{"formula": "Al4TaC4", "sg": "P-3m1", "xc": "PBE", "cell volume V [Å³]": 207.1, "number of formula units Z": 2}
{"formula": "tetragonal Zr2SiAs3", "sg": "P-4m2", "xc": "r2SCAN+rVV10", "unit-cell volume (Z = 1) [Å³]": 110.3}
{"formula": "monoclinic Mn5MoO8", "sg": "C2", "xc": "PBE+U", "unit cell volume [Å³]": 704.5, "number of formula units Z": 4, "volume per atom [Å³]": 12.58}
{"formula": "tetragonal SnO2 (stannic oxide)", "sg": "P42/nmc", "xc": "SevenNet-0 (machine-learned potential)", "unit cell volume (6 atoms) [Å³]": 72.02}
{"formula": "cubic Tl2SnF6", "sg": "Fm-3m", "xc": "r²SCAN", "unit cell volume (36 atoms) [Å³]": 648.0}
{"formula": "rhombohedral GaAlO3", "sg": "R3", "xc": "MACE-MPA-0 (machine-learned potential)", "unit cell volume (hexagonal axes, Z = 6) [Å³]": 295.6, "volume per atom [Å³]": 9.855}
{"formula": "trigonal TiZr3SSe7", "sg": "P3m1", "xc": "r2SCAN+D3(BJ)", "conventional cell volume (12 atoms) [Å³]": 291.2, "volume per atom [Å³]": 24.27}
{"formula": "orthorhombic WRuIrCu", "sg": "Pmmm", "xc": "r2SCAN+rVV10", "volume of the conventional unit cell (4 atoms) [Å³]": 54.76}
{"formula": "tetragonal RbNaF2", "sg": "P4/mmm", "xc": "PBEsol", "cell volume (4 atoms) [Å³]": 73.69}
{"formula": "HgSn15S16", "sg": "Cmc21", "xc": "r2SCAN+rVV10", "unit-cell volume [Å³]": 3163, "number of formula units Z": 4}
{"formula": "orthorhombic ZrTa3Si4", "sg": "Pmm2", "xc": "PET-OMAD-S (machine-learned potential)", "cell volume V (Z = 1) [Å³]": 129.5}
{"formula": "trigonal Cd4STe3", "sg": "P3m1", "xc": "TM", "volume of the unit cell [Å³]": 256.2, "number of formula units Z": 1}
{"formula": "trigonal TiNb3S8", "sg": "P-3m1", "xc": "LDA", "unit cell volume (12 atoms) [Å³]": 213.2}
{"formula": "hexagonal WN2 (tungsten dinitride)", "sg": "P-6m2", "xc": "r²SCAN", "unit cell volume (3 atoms) [Å³]": 28.55}
{"formula": "half-Heusler TiPtSn", "sg": "F-43m", "xc": "r2SCAN+rVV10", "volume of the conventional unit cell [Å³]": 234.7, "number of formula units Z": 4}
{"formula": "TiSi3NbC5", "sg": "P3m1", "xc": "CHGNet 0.3.0 (machine-learned potential)", "cell volume (Z = 1) [Å³]": 116.7}